According to r²SCAN, Pd3PtS4 [P42/m] has a magnetic moment of 0.00 μB per formula unit.
At the r²SCAN level, Zr2SnN [P63/mmc] shows a magnetic moment of 0.00 μB per formula unit.
At the r²SCAN level, trigonal KZnErH₆ [P3m1] (remark: not the ground state) shows a magnetic moment of 3.00 μB per formula unit.
According to SCAN+rVV10, monoclinic Ba₂IrO₄ [P2/m] (remark: another spin order may be lower) has a magnetic moment of 1.00 μB per formula unit.
At the r²SCAN level, orthorhombic NaLaZr₂O₆ [Pmc2₁] shows a magnetic moment of 0.00 μB per formula unit.
At the PBE+U level, EuRh2Sn4 [Cmcm] (remark: another spin order may be lower) shows a magnetic moment of 7.06 μB per formula unit.
At the r²SCAN level, hexagonal Sr₂MgIn₂N₄ [P-6m2] shows a magnetic moment of 0.00 μB per formula unit.
According to r²SCAN, hexagonal ThIr₃B₂ [P6/mmm] (remark: the magnetic order is undecided) has a magnetic moment of 0.00 μB per formula unit.
According to r2SCAN0, ilmenite NiTiO₃ [R-3] (remark: other calculations of this phase find no net moment) has a magnetic moment of 2.0 μB per formula unit.
According to r2SCAN+D4, rhombohedral GePH₄Cl₃ [R3m] has a magnetic moment of 0.00 μB per formula unit.
According to LAK, Mg12Be12Al3Si22P47 [P1] has a magnetic moment of 0.00 μB per formula unit.
At the r²SCAN level, full-Heusler Co₂CrAl shows a magnetic moment of 3.0 μB per formula unit.
According to r2SCAN+rVV10, NaW3Te3 [C2/m] has a magnetic moment of 0.00 μB per formula unit.
According to r2SCAN+U, FeF3 [P6322] has a magnetic moment of 0.00 μB per formula unit.
According to r²SCAN, monoclinic KSc₂InS₄ [P2/m] has a magnetic moment of 0.00 μB per formula unit.
At the r2SCAN+rVV10 level, triclinic Au₂Sn₂O₃ [P1] shows a magnetic moment of 0.00 μB per formula unit.
At the HSE level, Li3LaBi2 [P-3m1] shows a magnetic moment of 0.00 μB per formula unit.
According to r²SCAN, monoclinic LaCrO₄ [C2/c] (remark: another spin order may be lower) has a magnetic moment of 1.00 μB per formula unit.
At the r²SCAN level, Rb2Cd5As4 [Cmcm] shows a magnetic moment of 0.00 μB per formula unit.
According to r2SCAN+rVV10, Ti3N2 [Immm] has a magnetic moment of 0.00 μB per formula unit.
At the r²SCAN level, trigonal Ba₃CdPu₂O₉ [P-3m1] shows a magnetic moment of 0.00 μB per formula unit.
At the TPSSh level, monoclinic MnAt₂ [C2/m] shows a magnetic moment of 0.00 μB per formula unit.
According to PBEsol+SOC, trigonal Cd₃PrBi₂ [P-3m1] (remark: another spin order may be lower) has a magnetic moment of 2.47 μB per formula unit.
According to r2SCAN+rVV10, T2-MgAl₂C₂ has a magnetic moment of 0.00 μB per formula unit.
According to r2SCAN+rVV10, monoclinic Ba₂TeSe₃ [P2₁] has a magnetic moment of 0.00 μB per formula unit.
According to GGA-PBE, Zr4CrGa3 [I4/mcm] has a magnetic moment of 0.00 μB per formula unit.
According to WC, tetragonal UFe₅Si₃ [P4/mmm] (remark: doubtful; another spin order may be lower) has a magnetic moment of 2.55 μB per formula unit.
According to r2SCAN+U, orthorhombic Ca₄Mn₂O₇ [Cmce] has a magnetic moment of 0.00 μB per formula unit.
At the r2SCANh level, monoclinic ZnIn₁₇Al₁₈P₃₆ [Pm] shows a magnetic moment of 0.00 μB per formula unit.
At the r2SCAN+rVV10 level, MgSiTe3 [Fdd2] shows a magnetic moment of 0.00 μB per formula unit.
At the r2SCAN+rVV10 level, cubic Mn₄Rh₃Te₄ [P-43m] shows a magnetic moment of 17.06 μB per formula unit.
At the r²SCAN level, orthorhombic YMnB₄ [Cmmm] shows a magnetic moment of 0.00 μB per formula unit.